Calculated properties

Ti₃W₁₀C₁₃ [P6₃/mmc, no. 194] by DFT (r2SCAN) => magnetic moment 0.00 μB per formula unit
WMo₂N₆ [P6̄2m, no. 189] by DFT (r2SCAN) => net magnetic moment 0.00 μB per formula unit
VRhCo₄ [F4̄3m, no. 216] by r2SCAN+rVV10 (remark: doubtful; another spin order may be lower) => net magnetic moment 5.91 μB per formula unit
Mg₂NbN₃ [C2/m, no. 12] by DFT (PBEsol) => magnetic moment 0.00 μB/formula unit
Ti₂Nb₄Hg₄Al₂C₃ [R3̄m, no. 166] by r2SCAN+rVV10 => M_tot 0.00 μB per formula unit
K2Li5Sb2 [P-3m1] by DFT (PBEsol) => total spin moment 0.00 μB per formula unit
Co2CuAl [P4/mmm] by r2SCAN+rVV10 (remark: another spin order may be lower) => magnetic moment per formula unit 2.16 μB
Fe₂Co₄InGa [P4/mmm, no. 123] by r2SCAN+SOC (remark: another spin order may be lower) => net moment per formula unit 10.67 μB
BiInSe2 [C2] by DFT (r2SCAN) => magnetic moment 0.00 μB/formula unit
HfCoSi [F4̄3m, no. 216] by DFT (PBEsol) (remark: another spin order may be lower) => total spin moment 0.77 μB per formula unit
CrSn2O6 [Pmn21] by r2SCAN+U+rVV10 (remark: the magnetic order is undecided) => net magnetic moment 2.00 μB per formula unit
Sc₂Pt₂In [P4/mbm, no. 127] by DFT (PBE) => net moment 0.00 μB/formula unit
Y₂CoS₅ [Pnnm, no. 58] by r2SCAN+rVV10 => total spin moment 0.00 μB/formula unit
CaAu₆Al₄ [P6̄m2, no. 187] by DFT (r2SCAN) => magnetic moment 0.00 μB per formula unit
Cs₂ZrF₆ [Fm3̄m, no. 225] by hybrid DFT (HSE06) => net magnetic moment 0.00 μB/formula unit
LaCuSnTe [P4/nmm, no. 129] by DFT (PBEsol) => magnetic moment 0.00 μB per formula unit
MnAl2Si [P63/mmc] by DFT (r2SCAN) => M_tot 0.00 μB per formula unit
Ba₇CaW₈N₂₄ [P1, no. 1] by hybrid DFT (HSE06) => net magnetisation per formula unit 0.00 Bohr magnetons
Zr₂MnNi₃Sb₃ [Imm2, no. 44] by DFT (r2SCAN) => net magnetisation per formula unit 0.00 Bohr magnetons
V2RuPt [Cmmm] by DFT (r2SCAN) => total spin moment per formula unit 0.00 μB
YPdRuO₅ [Pnma, no. 62] by DFT (r2SCAN) => magnetic moment 0.00 μB/formula unit
AgYW2O8 [P-1] by DFT (r2SCAN) => net magnetic moment 0.00 μB per formula unit
Cd₃MnS₃Se [Amm2, no. 38] by DFT (r2SCAN) (remark: another spin order may be lower) => total magnetic moment per formula unit 5.00 μB
CuInSnS3 [Cmc21] by HSE06+D3 => magnetic moment per formula unit 0.00 μB
MnCoAl2 [I4/mmm] by DFT (r2SCAN) (remark: the magnetic order is undecided) => magnetic moment 0.00 μB/formula unit
Pd₂Ni [I4/mmm, no. 139] by hybrid DFT (HSE06) => magnetic moment 1.78 μB/formula unit
SrThSc₂Si₂ [P4/nmm, no. 129] by DFT (PBEsol) => magnetic moment 0.00 μB per formula unit
Na₂BiFeO₄ [P2/m, no. 10] by hybrid DFT (HSE06) => net magnetic moment 0.00 μB/formula unit
Ti₃NbN₄ [I4/mmm, no. 139] by DFT (r2SCAN) => magnetic moment 0.00 μB/formula unit
V6GaAl [Pm-3] by DFT (r2SCAN) => net moment 0.00 μB/formula unit
RuRhGa2 [Fm-3m] by DFT (r2SCAN) => net magnetisation per formula unit 0.00 Bohr magnetons
CaCdGa [C2/m] by r2SCAN+rVV10 => net magnetisation per formula unit 0.00 Bohr magnetons